DFT results

Formula  Space group  Case  Theory  Result
Y7Ir6Cl2  No. 139  -  r2SCAN+rVV10  volumetric mass density 10.04 g/cm^3; energy relative to competing phases 34 meV/atom; crystal binding energy relative to isolated atoms 6.38 eV atom⁻¹; N(EF) 0.25 per eV per atom
NbMo2Ga  No. 131  -  r²SCAN  volumetric mass density 9.36 g/cm^3; energy relative to competing phases 34 meV/atom; crystal binding energy relative to isolated atoms 5.35 eV atom⁻¹; N(EF) 0.50 per eV per atom
GdIr6B3  No. 6  -  r²SCAN  formation energy from the elements -0.35 eV atom⁻¹
NbFeP  No. 62  -  PBE  volumetric mass density 7.78 g/cm^3; energy relative to competing phases -129 meV/atom; crystal binding energy relative to isolated atoms 6.04 eV atom⁻¹; N(EF) 0.29 per eV per atom
ZrF2  I4/mmm  -  PW91  density of states within about 0.2 eV of the Fermi energy 0.672 states/eV per atom; mean carrier speed at the Fermi energy 2.676 10⁵ m/s
brucite Mg(OH)2  No. 164  -  HSE06  calculated VBM–CBM gap 6.45 eV
LaFe2Si2  No. 139  -  PBE  magnetic moment 0.00 Bohr magnetons per atom
rock-salt SrO  Fm-3m  -2% biaxial strain in the (001) plane  PBEsol  wavenumber of the lowest-lying optical phonon at the Brillouin zone centre (negative if imaginary) 162.5 cm^-1